First-principles data

| compound | space group | functional | specific heat cv at 298 K [J g⁻¹ K⁻¹] |
|---|---|---|---|
| La2SiO4(CO3) | P-1 | r²SCAN | 0.433 |
| tetragonal MgFeRhO4 | P4122 | r²SCAN+U | 0.524 |
| trigonal YInSe3 | P3m1 | r²SCAN+rVV10 | 0.271 |
| YSbSe3 | P21/m | r²SCAN+rVV10 | 0.269 |